At the PBEsol level, MgZnCd4O6 [Cm] shows a unit cell volume (Z = 2) of 350.8 Å³.

According to r2SCAN, vacancy-ordered double perovskite Rb2SnCl6 [Fm-3m] has a cell volume of 1050 Å³ and a number of formula units Z of 4.

At the r2SCAN+SOC level, TiMo3C2P2 [P3m1] shows a volume of the unit cell of 100.7 Å³, a number of formula units Z of 1 and a volume per atom of 12.59 Å³.

At the LAK level, delta-niobium nitride shows a volume of the unit cell of 88.41 Å³ and a number of atoms in the cell of 8.

According to PET-OMat-S (machine-learned potential), AgAl3P2Se2 [P-4m2, tetragonal] has a unit cell volume of 183.9 Å³ and a number of formula units Z of 1.

At the rev-vdW-DF2 level, GeSSc4Te6 [P-3m1, trigonal] shows a cell volume V of 329.5 Å³ and a number of atoms in the cell of 12.

According to r2SCAN, Au5NiZn6 [Immm, orthorhombic] has a unit cell volume of 359.3 Å³ and a number of formula units Z of 2.

At the HSE12s level, InZn3Zr2 [Pmm2, orthorhombic] shows a cell volume of 111.7 Å³ and a number of formula units Z of 1.

At the HSE06 level, Cr2CsF6 [Imma, orthorhombic] shows a volume of the unit cell (36 atoms) of 589.3 Å³.

According to r2SCAN+rVV10, SbSe2 [R-3m] has a cell volume V (hexagonal axes, 18 atoms) of 480.4 Å³.

At the PET-OMat-S (machine-learned potential) level, Eu3Pt4Sc [P4/mmm, tetragonal] shows a unit cell volume (8 atoms) of 174.7 Å³.

According to SevenNet-0 (machine-learned potential), KPtIn [F-43m] has a conventional cell volume of 334.9 Å³ and a number of formula units Z of 4.

At the PET-OMat-S (machine-learned potential) level, rhombohedral molybdenum diboride shows a unit cell volume (hexagonal axes) of 165.5 Å³ and a number of atoms in the cell of 18.

At the r2SCAN+rVV10 level, GaS5SnTa [P-3, trigonal] shows a unit cell volume of 1380 Å³, a number of formula units Z of 8 and a volume per atom of 21.57 Å³.

At the r2SCAN+rVV10 level, PdTi4Zn [P4/mmm, tetragonal] shows a unit cell volume of 94.98 Å³ and a number of formula units Z of 1.

At the Stillinger-Weber (force field) level, Cd2STe [P-4m2, tetragonal] shows a unit-cell volume of 116.5 Å³ and a number of atoms in the cell of 4.

At the TPSS level, w-indium nitride shows a unit cell volume (Z = 2) of 63.98 Å³.

According to PBEsol, C3S2Ti6 [C2/m, monoclinic] has a unit cell volume of 282.0 Å³, a number of atoms in the cell of 22 and a volume per atom of 12.82 Å³.

According to r2SCAN, Cl6KV [F-43m, cubic] has a unit cell volume (Z = 4) of 902.5 Å³.

At the PBEsol level, InPGe [P63/mmc] shows a cell volume V (Z = 2) of 126.0 Å³.

At the PET-MAD-S 1.6 (machine-learned potential) level, copper(II) sulfide [Fm-3m, cubic] shows a volume of the conventional unit cell (Z = 4) of 114.7 Å³.

At the HSE06 level, In5P4Sb [I-4, tetragonal] shows a volume of the conventional unit cell of 546.4 Å³ and a number of formula units Z of 2.

At the r2SCAN+rVV10 level, MgS3Sn [R-3, rhombohedral] shows a cell volume V (hexagonal axes, Z = 6) of 626.1 Å³.

According to r2SCAN+D3(BJ), AsP7 [P1, triclinic] has a cell volume of 159.7 Å³ and a number of atoms in the cell of 8.